Computed values

SbSeO, lead at the antimony position in a sheet, 1 of 10 replaced | mBEEF (remark: doubtful: it includes the strain energy of another functional's geometry) | substitutional energy: 0.19 eV
low-temperature orthorhombic lanthanum cuprate, aluminum at the copper position, 1 of 4 replaced | PET-OMat-S (machine-learned potential) | substitutional energy: -5.06 eV
BeMgSi2As4 (I-4), antimony at the silicon position (site 2 of 2), 1 of 16 replaced | WC (remark: doubtful: it includes the strain energy of another functional's geometry) | substitutional energy: 1.16 eV
AgNO3 (R-3c), Cd substituting for Ag, 1 in 6 | PBEsol | substitutional energy: -0.70 eV
Fe6B2Si (Immm), osmium at the iron position (10-fold site), 1 of 24 replaced | HSE06 (remark: doubtful: it includes the strain energy of another functional's geometry) | substitutional energy: 0.47 eV
GaCs3P2 (P21/c), mercury at the gallium position (site 1 of 2), 1 of 8 replaced | r2SCAN (remark: doubtful) | substitutional energy: 1.47 eV
In5AuSc (P4/mmm), mercury at the indium position (11-fold site), 1 of 20 replaced | SG4 (remark: doubtful: it includes the strain energy of another functional's geometry) | substitutional energy: -0.22 eV
CuAgZr (P-6m2), niobium at the zirconium position, 1 of 12 replaced | MACE-MPA-0 (machine-learned potential) | substitutional energy: 0.94 eV
ordered Cd0.75Hg0.25Te (Amm2), gallium at the mercury position, 1 of 4 replaced | HSE06 (remark: doubtful: it includes the strain energy of another functional's geometry) | substitutional energy: 0.54 eV
Au3Sb2 (R-3m), lead at the antimony position, 1 of 14 replaced | OFR2 (remark: doubtful: it includes the strain energy of another functional's geometry) | substitutional energy: -0.06 eV
Ba2SrIn (P1), La substituting for Ba (11-fold site), 1 in 16 | HSE06 | substitutional energy: 0.27 eV
cubic perovskite BaMoO3 (Pm-3m), Si substituting for Mo, 1 in 8 | HSE06 (remark: doubtful) | substitutional energy: -0.96 eV
sodium tetrathiotantalate (I-42m), niobium at the tantalum position, 1 of 5 replaced | HSE06 | substitutional energy: 0.28 eV
AuCoS2 (P2/c), Hg substituting for Au, 1 in 8 | r2SCAN | substitutional energy: 0.35 eV
Al5W (P6322), lead at the aluminum position (site 1 of 3), 1 of 40 replaced | PBEsol | substitutional energy: 2.42 eV
PbCl2-type calcium fluoride, tungsten at the calcium position, 1 of 8 replaced | HSE06 (remark: doubtful: it includes the strain energy of another functional's geometry) | substitutional energy: 9.83 eV
chalcopyrite silver gallium sulfide, germanium at the silver position, 1 of 8 replaced | LAK (remark: doubtful: it includes the strain energy of another functional's geometry) | substitutional energy: 2.63 eV
In7As6Sb (P1), tellurium at the arsenic position (site 5 of 6), 1 of 12 replaced | HSE06 (remark: doubtful) | substitutional energy: 0.50 eV
Nb5C4N (R-3m), selenium at the nitrogen position, 1 of 4 replaced | PBEsol (remark: doubtful: two programs disagree under PBEsol) | substitutional energy: 3.23 eV
RuO2 (P42/mnm), Zr substituting for Ru, 1 in 8 | r2SCAN | substitutional energy: -6.22 eV
In2NiGeO6 (R3), iron at the germanium position, 1 of 4 replaced | r2SCAN+rVV10 (remark: doubtful: it includes the strain energy of another functional's geometry) | substitutional energy: 1.61 eV
Co2MnGe (Fm-3m), platinum at the manganese position, 1 of 8 replaced | SevenNet-l3i5 (machine-learned potential) | substitutional energy: 0.92 eV
Ca2ScBiO6 (P21/c), Sb substituting for Bi, 1 in 4 | LDA (remark: doubtful: it includes the strain energy of another functional's geometry) | substitutional energy: -2.46 eV
hexagonal vanadium diboride, cobalt at the vanadium position, 1 of 8 replaced | PET-OMat-S (machine-learned potential) | substitutional energy: 2.53 eV
V4FeGe3 (C2/c), Os substituting for Fe, 1 in 4 | SevenNet-0 (machine-learned potential) | substitutional energy: 0.35 eV
α′-aluminum hydride, germanium at the aluminum position (site 1 of 2), 1 of 18 replaced | r2SCAN | substitutional energy: 3.16 eV
Na2KPO3S (Cm), selenium at the sulfur position, 1 of 4 replaced | r2SCAN | substitutional energy: 0.45 eV
Al7Co (P2/m), copper at the aluminum position (site 2 of 5), 1 of 28 replaced | PBEsol | substitutional energy: -0.19 eV
WTaGeSi3 (P4mm), zirconium at the tungsten position, 1 of 4 replaced | r2SCAN | substitutional energy: -0.33 eV
lanthanum diselenide (P21/c), bismuth at the selenium position (next to 1 Se), 1 of 16 replaced | r2SCAN (remark: doubtful) | substitutional energy: 1.24 eV
Ta2TiCr2C5 (R3m), vanadium at the titanium position, 1 of 4 replaced | MS-PBEl (remark: not the ground state; doubtful: it includes the strain energy of another functional's geometry) | substitutional energy: 1.16 eV
Al2Sr3Si2 (C2/m), germanium at the aluminum position, 1 of 10 replaced | r2SCAN | substitutional energy: -0.34 eV